Calculated properties

monoclinic Ni2GaSe2S (Cc, no. 9); r²SCAN; root-mean-square displacement of nickel atoms along a at 298 K 0.102 angstrom; √⟨u_b²⟩ of Ni at 298 K 0.118 angstrom; Ni c-axis RMS displacement at 298 K 0.106 angstrom; root-mean-square displacement of gallium atoms along a at 298 K 0.104 angstrom; √⟨u_b²⟩ of Ga at 298 K 0.098 angstrom; Ga c-axis RMS displacement at 298 K 0.100 angstrom
hexagonal Y2MgN (P63/mmc, no. 194); r²SCAN; unscreened free-electron (Drude) plasma energy 2.64 eV; smallest principal Drude plasma energy ħω_p 0.61 eV; ħω of the lowest plasmon 12.09 eV; −ε1/ε2 at 633 nm 0.39; opaque-surface solar absorptance α_sol 41 %; light transmittance τv of a 10 nm layer 42 %
HgCd2SeS2 (Cmc21), holes; HSE06+SOC; thermoelectric power (TEP) at 300 K with doping of 1e+18 per cubic centimetre 523 μV K⁻¹; thermoelectric power (TEP) at 300 K with doping of 1e+19 per cubic centimetre 328 μV K⁻¹; thermoelectric power (TEP) at 300 K with doping of 1e+20 per cubic centimetre 152 μV K⁻¹; thermoelectric power (TEP) at 300 K with doping of 1e+21 per cubic centimetre 58 μV K⁻¹
trigonal TiTaInC (P-3m1, no. 164); r²SCAN; worst-axis resistivity scaling figure of merit ρ0 × λ 131 ×10⁻¹⁶ Ω m²
rhombohedral MgAl2SnO6 (R3, no. 146), (0001) in-plane biaxial strain of +1.5%, no out-of-plane cell relaxation; rigid-ion Morse (force field); total energy per atom referenced to zero strain 6.937 meV atom⁻¹; mean in-plane normal stress in the tension-positive convention 7.319 GPa
trigonal CoCu2 (P-3m1, no. 164), -3% (0001) biaxial strain; PBEsol+DMFT; largest long-lived d-shell local moment in the paramagnetic state 0.807 Bohr magnetons; largest unscreened (instantaneous) d-shell local moment 1.579 Bohr magnetons; quasi-particle mass in units of the bare band mass 2.374
Co64Nb14P22 glass (at.%); r²SCAN (remark: a learned potential made the glass; this method failed its lab check); phononic thermal conductivity kph at 300 K 0.77 W/(m K)
orthorhombic Pt2AlCrO8 (Immm, no. 71); r²SCAN; bulk modulus K 251 GPa
tetragonal Fe4Al3Ge (P4/mmm, no. 123); GGA-PBEsol; E_form -0.32 eV per atom
Na2FeAlSi4O12 (C2); r²SCAN+U; maximum local spin magnetic moment μ_spin within a sphere 3.99 Bohr magnetons
monoclinic Ga2Te2Se (Cc, no. 9); r²SCAN+rVV10; second-order elastic constant C11 50.4 GPa; second-order elastic constant C12 19.6 GPa; second-order elastic constant C13 8.9 GPa; second-order elastic constant C22 62.2 GPa; second-order elastic constant C23 13.3 GPa; second-order elastic constant C33 80.3 GPa
orthorhombic SrLuCuSeS2 (Cmcm, no. 63); r²SCAN; magnitude of the Lu quadrupole coupling constant 427 MHz; Lu NQR frequency ν_NQR (highest line) 83.7 MHz; EFG Vzz (Cu) 2.25 ×10²¹ V/m²; electric field gradient asymmetry η at the copper nucleus 0.62; magnitude of the Cu quadrupole coupling constant 11.9 MHz; Cu NQR frequency ν_NQR (highest line) 6.35 MHz
orthorhombic Bi3AuO6 (Cmc21, no. 36); r²SCAN; splitting of the top two valence bands 0.15 eV
Mg0.65Zn0.35WO4 (P2/c, no. 13), random solid solution; HSE; conduction band edge near k = (0.26, 0.36, −0.25) relative to the VBM 4.92 eV; bandgap to the zone-center conduction band edge 5.00 eV; conduction band edge near k = (0.4, 0.29, 0.11) relative to the VBM 5.01 eV; conduction band edge near k = (0.24, 0.5, 0.39) relative to the VBM 5.06 eV
monoclinic Nb20Co3Pt6Al (Pm, no. 6); r²SCAN; E_form -0.40 eV per atom
TiS (P-6m2); r²SCAN; thermal expansion coefficient along the a axis at 300 K 8.8 ppm/°C; thermal expansion coefficient along the b axis at 300 K 8.8 ppm/°C; linear thermal expansion coefficient along the c axis at 300 K 8.0 ppm/°C
Ba2RhPt3Ga4 (P-4m2); r²SCAN; EFG Vzz (Ba) -0.86 ×10²¹ V/m²; electric field gradient asymmetry η at the barium nucleus 0.36; magnitude of the Ba quadrupole coupling constant 4.92 MHz; Ba NQR frequency ν_NQR (highest line) 2.51 MHz; electric field gradient asymmetry η at the rhodium nucleus 0.00
tetragonal Na2ZnGe2Se6 (I4/mcm, no. 140); r²SCAN+rVV10; calculated energy band gap 1.62 eV [experiment: Na2ZnGe2Se6 (tetragonal): band gap 2.36 eV]
ZnCdSe (31.25% Zn)/CdMgSe (12.5% Cd) (substrate: InP(110)); HSE06+SOC; CBO (Cd0.125Mg0.875Se relative to Zn0.3125Cd0.6875Se) 0.862 eV; VBO (Zn0.3125Cd0.6875Se relative to Cd0.125Mg0.875Se) 0.729 eV; calculated band gap Eg of Zn0.3125Cd0.6875Se 1.565 eV; calculated band gap Eg of Cd0.125Mg0.875Se 3.155 eV
Al2In2PAs3 (C2/m), +3.6% biaxial strain in the (001) plane; CHGNet 0.3.0 (machine-learned potential); softest optical mode frequency at q = 0 (negative if unstable) -234.7 1/cm
rhombohedral AlH3 (R-3c, no. 167), temperature: 300 K; r²SCAN; lattice thermal conductivity along the a axis within a single 100 nm grain 42 W/(m K); lattice thermal conductivity along the b axis within a single 100 nm grain 42 W/(m K); grain-interior phonon thermal conductivity parallel to c at 100 nm grain size 58 W/(m K)
trigonal CoS2O6F2 (P-3, no. 147), atomically thin sheet, N = 2 layers; HISS; electron band mass 5.56 mₑ
K2CdSnS4 (I-42m), at 3 GPa; r²SCAN; softest optical mode frequency at q = 0 (negative if unstable) 71.03 1/cm; average ε∞ 4.822; direction-averaged n(0) 2.196; birefringence n∥ − n⊥ relative to the optic axis 0.273
YZrPt (P4/nmm); GGA-PBEsol; softest optical mode frequency at q = 0 (negative if unstable) 63.14 1/cm
triclinic C7H8ClCuN3O2 (P-1, no. 2); r²SCAN+rVV10; magnitude of the Cl quadrupole coupling constant 19.5 MHz; Cl NQR frequency ν_NQR (highest line) 10.6 MHz
rhombohedral Zr2AsTe2 (R-3m, no. 166); r²SCAN+D4; shear modulus of elasticity 26 GPa; tensile modulus 63 GPa
monoclinic LaCrF7 (P21/c, no. 14); r²SCAN+U; EFG Vzz (La) -8.64 ×10²¹ V/m²; electric field gradient asymmetry η at the lanthanum nucleus 0.80; magnitude of the La quadrupole coupling constant 43.0 MHz; La NQR frequency ν_NQR (highest line) 8.59 MHz; EFG Vzz (Cr) -11.1 ×10²¹ V/m²; electric field gradient asymmetry η at the chromium nucleus 0.07
triclinic C13H10N2O6S (P-1, no. 2); r²SCAN+rVV10; mean atoms-in-molecules (AIM) basin volume for C 10.0 Å3; mean atoms-in-molecules (AIM) basin volume for H 5.2 Å3; mean atoms-in-molecules (AIM) basin volume for O 16.5 Å3; mean atoms-in-molecules (AIM) basin volume for N 10.2 Å3; mean atoms-in-molecules (AIM) basin volume for S 5.5 Å3
4H-Ge, (11-20) in-plane biaxial strain of +3.6%, no out-of-plane cell relaxation; GFN1-xTB (tight binding); softest optical mode frequency at q = 0 (negative if unstable) 43.26 1/cm
orthorhombic Mg2PN3 (Cmc21, no. 36); r²SCAN+rVV10; bulk modulus K 164 GPa
tetragonal AlVO4 (I-4, no. 82); r²SCAN; electric field gradient asymmetry η at the oxygen nucleus 0.08; magnitude of the O quadrupole coupling constant 2.61 MHz; O NQR frequency ν_NQR (highest line) 0.782 MHz
C8H5F6NO4S2 (Fdd2); r²SCAN+SOC; valence-band spin splitting 0.00 meV; conduction-band spin splitting 1 meV